Computed values

[vdW-DF2] Cu1 Mn1 Pd6 Pt8 in Cmmm (remark: another spin order may be lower): magnetic moment = 4.56 μB/formula unit
[r²SCAN] Co1 Cr1 Ta1 Ti1 in F-43m: total magnetic moment per formula unit = 0.00 μB
[r²SCAN] FeSi (iron monosilicide) in Fm-3m (remark: not the ground state): magnetic moment per formula unit = 2.01 μB
[r²SCAN] Ba4 Er1 O12 Ru3 in C2/m (remark: 4f moments left out; the magnetic order is undecided): magnetic moment per formula unit = 0.00 μB
[r²SCAN] Cr1 Hf1 In5 in P4/mmm: M_tot = 0.00 μB per formula unit
[r²SCAN] CoAl3O6 in R3: total spin moment = 0.00 μB per formula unit
[r²SCAN] V2Pd9Sn in P4/mmm: net magnetic moment = 0.00 μB per formula unit
[r²SCAN] Nb3Co3GeSi2 in P-6 (remark: another spin order may be lower): magnetic moment = 2.06 μB/formula unit
[r2SCAN+rVV10] Ge1 Mn1 Ni1 Si1 Ti2 in Pmn21: net magnetic moment = 0.00 μB/formula unit
[r2SCAN+rVV10] Al2 As1 Rb3 Se3 in Pnma: net moment = 0.00 μB/formula unit
[r2SCAN+rVV10] C40 chromium disilicide: total magnetic moment = 0.00 μB per formula unit
[r²SCAN] Fe3Ge in Fm-3m: total magnetic moment per formula unit = 7.18 μB